Simulation summary

Task: estimate the PBEsol+DMFT result for CaRhCl6 (R-3).
Answer: γ 29.968 mJ/(mol K²)

Task: estimate the PBEsol+DMFT result for NbCoGa2 (P4/mmm) (fixed VCoGa2 cell).
Answer: γ 8.680 mJ/(mol K²)

Q: What does PBEsol+DMFT give for the C54 TiSi2(110) surface (4.1 Å thick film)?
A: The γ is 2.436 mJ/(mol K²).

Q: What does PBEsol+DMFT give for PtPdSb4 (P4/mmm)?
A: The γ is 4.686 mJ/(mol K²).

Q: What does PBEsol+DMFT give for FePd2SeS (Ima2)?
A: The γ is 8.200 mJ/(mol K²).

Task: estimate the PBEsol+DMFT result for CoNi3Mn2 (P3m1).
Answer: γ 69.12 mJ/(mol K²)

Task: estimate the PBEsol+DMFT result for TiRuBi2O8 (Amm2).
Answer: γ 12.64 mJ/(mol K²)

Q: What does PBEsol+DMFT give for CoPt2Cu (P4/mmm)?
A: The γ is 48.24 mJ/(mol K²).

Task: estimate the PBEsol+DMFT result for VP4 (C2/m).
Answer: γ 7.620 mJ/(mol K²)

Q: What does PBEsol+DMFT give for ZrMoS4 (Pmmn) (uniaxial [100] strain of +1.2%)?
A: The γ is 16.332 mJ/(mol K²).

Q: What does PBEsol+DMFT give for MoP2 (C2/m)?
A: The γ is 1.782 mJ/(mol K²).

Task: estimate the PBEsol+DMFT result for TaIr2Co (Ama2).
Answer: γ 6.420 mJ/(mol K²)

Task: estimate the PBEsol+DMFT result for CuO2F (C2221).
Answer: γ 2.212 mJ/(mol K²)

Task: estimate the PBEsol+DMFT result for Zr3ScCo8Al4 (Pm-3m).
Answer: γ 54.80 mJ/(mol K²)

Task: estimate the PBEsol+DMFT result for V2PtSi2 (Immm).
Answer: γ 11.235 mJ/(mol K²)

Task: estimate the PBEsol+DMFT result for ordered Ba0.5Sr0.5NbO3 (Fm-3m).
Answer: γ 4.095 mJ/(mol K²)